DFT results

When Zn substituting for Cu in CaCu2O4 in Pmna (1 in 8) is calculated with GGA-PBEsol, the net spin moment of the cell is 1 μB and the largest spin moment on one atom is 0.181 μB.